Simulation summary

r2SCAN+rVV10 predicts that PdV2Se4S2 [C2/m] has a conventional cell volume of 347.2 Å³ and a number of atoms in the cell of 18.
PET-OMAD-S (machine-learned potential) predicts that Sc5Y2N7 [C2/m] has a unit cell volume of 337.5 Å³, a number of formula units Z of 2 and a volume per atom of 12.05 Å³.
PET-OMat-S (machine-learned potential) gives CoAu2CuSn2 [C2/m] a cell volume V of 218.1 Å³ and a number of formula units Z of 2.
PET-OMAD-S (machine-learned potential) predicts that KRhS2 [P-3m1] has a unit cell volume of 78.94 Å³ and a number of formula units Z of 1.
PET-MAD-S 1.6 (machine-learned potential) predicts that Mg3HgTi4N8 [P1] has a cell volume of 207.0 Å³ and a number of formula units Z of 1.
r2SCAN+rVV10 gives WNi4Ag3 [I4/mmm] a volume of the conventional unit cell (16 atoms) of 214.2 Å³ and a volume per atom of 13.39 Å³.
r2SCAN+rVV10 gives YNiAl5 [P4/mmm] a unit-cell volume (7 atoms) of 119.5 Å³ and a volume per atom of 17.07 Å³.
PET-OMat-S (machine-learned potential) gives Ti2Cd [I4/mmm] a cell volume (6 atoms) of 110.8 Å³ and a volume per atom of 18.47 Å³.
r²SCAN predicts that MoCrSi2 [P21] has a volume of the unit cell (Z = 2) of 105.5 Å³.
MACE-MPA-0 (machine-learned potential) gives LiS [P-1] a volume of the conventional unit cell (4 atoms) of 72.92 Å³.
r²SCAN gives MgFe4 [I4/m] a conventional cell volume of 130.9 Å³ and a number of atoms in the cell of 10.
GGA-PBE predicts that LaPt [Pnma] has a volume of the unit cell of 204.2 Å³, a number of formula units Z of 4 and a volume per atom of 25.52 Å³.
r2SCAN+rVV10 predicts that Mg5SiP2 [C2] has a volume of the conventional unit cell of 1378 Å³ and a number of formula units Z of 8.
PET-OMAD-S (machine-learned potential) gives Ir3Pb2Al [P4/mmm] a unit cell volume of 102.2 Å³ and a number of atoms in the cell of 6.
SevenNet-0 (machine-learned potential) gives HfZrO4 [P21212] a cell volume V (12 atoms) of 152.3 Å³.
PET-OMAD-S (machine-learned potential) predicts that In2SbAlAs4 [R3m] has a cell volume V (hexagonal axes, 24 atoms) of 669.5 Å³.
r²SCAN gives AcBiSnO6 [P-31c] a volume of the conventional unit cell (18 atoms) of 282.6 Å³.
rSCAN gives In3GaP4 [P-43m] a unit cell volume of 194.0 Å³ and a number of formula units Z of 1.
SevenNet-l3i5 (machine-learned potential) predicts that rock-salt LiCl [Fm-3m] has a cell volume of 137.2 Å³ and a number of atoms in the cell of 8.
r2SCAN+U gives LiBeMoO3 [Pc] a volume of the unit cell (Z = 2) of 106.7 Å³.
SevenNet-l3i5 (machine-learned potential) predicts that Ti2CuAl3 [P2/m] has a conventional cell volume (Z = 1) of 91.33 Å³.
GGA-PBEsol gives Ta2W3Ge [Cmmm] a volume of the unit cell (12 atoms) of 192.5 Å³ and a volume per atom of 16.04 Å³.
GGA-PBEsol gives MgAg2SiTe4 [I-42m] a volume of the unit cell of 486.7 Å³, a number of formula units Z of 2 and a volume per atom of 30.42 Å³.
r2SCAN+rVV10 gives NiC6 [P6/mmm] a unit cell volume of 57.33 Å³, a number of atoms in the cell of 7 and a volume per atom of 8.190 Å³.
r²SCAN gives Ce2P3N7 [C2/c] a conventional cell volume of 584.6 Å³ and a number of formula units Z of 4.
r2SCAN+rVV10 gives Cs4ZnH6 [Cm] a cell volume of 559.2 Å³ and a number of formula units Z of 2.
GFN1-xTB (tight binding) predicts that InGa4AlN6 [P3] has a cell volume (Z = 1) of 161.1 Å³ and a volume per atom of 13.43 Å³.
r²SCAN predicts that AmCl2 [P21/c] has a unit cell volume of 340.3 Å³ and a number of formula units Z of 4.
DFT-LDA predicts that SrCaS4 [P2/c] has a volume of the conventional unit cell of 275.5 Å³, a number of formula units Z of 2 and a volume per atom of 22.96 Å³.
revPBE gives rock-salt HfB [Fm-3m] a unit cell volume of 114.8 Å³ and a number of atoms in the cell of 8.
mBEEF predicts that Sc3Ag2 [P-3m1] has a unit cell volume (5 atoms) of 113.6 Å³.
BLYP gives wurtzite InSb [P63mc] a volume of the conventional unit cell of 156.7 Å³ and a number of formula units Z of 2.